Simulation summary

With SevenNet-l3i5 (machine-learned potential), we obtain for Zn5S4Se in R3m a unit cell volume (hexagonal axes) of 627.3 Å³ and a number of atoms in the cell of 30.
With DFT (PBEsol), we obtain for AgNaAl2Te4 in I-4 a unit cell volume of 508.2 Å³, a number of formula units Z of 2 and a volume per atom of 31.76 Å³.
With r²SCAN+U, we obtain for Ga2Mg14O17 in Fmm2, orthorhombic a unit cell volume (132 atoms) of 1275 Å³.
Calculations on GaRhRuGe in F-43m, cubic with DFT (PBEsol) yield a unit cell volume (16 atoms) of 216.2 Å³ and a volume per atom of 13.51 Å³.
Calculations on Cu2MgSiS4 in Pc with hybrid DFT (HSE06) yield a unit cell volume of 304.3 Å³, a number of formula units Z of 2 and a volume per atom of 19.02 Å³.
With r²SCAN+rVV10, we obtain for BiThPo in P4/nmm, tetragonal a unit cell volume (6 atoms) of 195.1 Å³.
Calculations on Zr2CaBaO6 in Imm2, orthorhombic with DFT (PBEsol) yield a unit cell volume of 274.8 Å³ and a number of formula units Z of 2.
With r²SCAN+D3(BJ), we obtain for VHf2Pt2S10 in P-3m1 a unit cell volume of 298.3 Å³ and a number of formula units Z of 1.